| Compound | Symmetry | Case | Functional | Result | observed |
|---|---|---|---|---|---|
| intermetallic Sc6IrAu5 | No. 65 | - | DFT-r2SCAN | reflectance (450 nm) 26 %; reflectance (550 nm) 35 %; reflectance (633 nm) 52 %; reflectance (650 nm) 54 % | - |
| LaAlRu2O6 (lanthanum aluminum ruthenium oxide) | No. 146 | - | DFT-HSE06 | theoretical smallest direct gap 1.688 eV | - |
| Ti5TaC6 (titanium tantalum carbide) | No. 12 | - | DFT-r2SCAN | energy of formation -0.98 eV per atom | - |
| CoRuF5 (cobalt ruthenium fluoride) | No. 15 | - | r2SCAN+U | mean spins with what they induce (Co) 3 μB; mean spins with what they induce (Ru) 1 μB | - |
| La5Si3C | P63/mcm | - | DFT-r2SCAN | field gradient Vzz (Si) 3.93 ×10²¹ V/m²; field gradient's asymmetry (Si) 0.19; field gradient Vzz (C) -0.85 ×10²¹ V/m²; field gradient's asymmetry (C) 0.00 | - |
| SnP2S6 | No. 146 | hole-type charge carriers | r2SCAN + spin-orbit coupling | Seebeck coefficient at 900 K (doping 1e+18 per cm³) 794 μV/K; Seebeck coefficient at 900 K (doping 1e+19 per cm³) 597 μV/K; Seebeck coefficient at 900 K (doping 1e+20 per cm³) 399 μV/K; Seebeck coefficient at 900 K (doping 1e+21 per cm³) 206 μV/K | - |
| α-MgCl2 | R-3m | at 300 K | r2SCAN+rVV10 | median free path (heat carriers) 16 nm; median speed (heat carriers) 3.2 km/s; median lifetime (heat carriers) 4.3 ps | - |
| LaF3 | P63/mmc | +2% uniaxial strain along [0001], other dimensions held | DFT-HSE06 | theoretical band gap 9.53 eV | unstrained LaF3 (P-3c1): band gap 10.0 eV (approximate) |